At the SevenNet-0 (machine-learned potential) level, Cs3RbGa4H4 (Pm) shows a cell volume per atom of 37.3 Å³/atom.